Computed values

Task: estimate the r²SCAN result for interstitial Cl in Ti5Si3 (P63/mcm).
Answer: binding energy of one added Cl atom 1.84 eV, volume that one added Cl atom takes up 9.5 Å³ and change of the cell's net moment with one Cl atom added 0.00 μB

Task: estimate the r2SCAN+rVV10 result for interstitial Cl in TaTe4 (P4/ncc).
Answer: binding energy of one added Cl atom 0.64 eV, volume that one added Cl atom takes up 12.7 Å³ and change of the cell's net moment with one Cl atom added 0.00 μB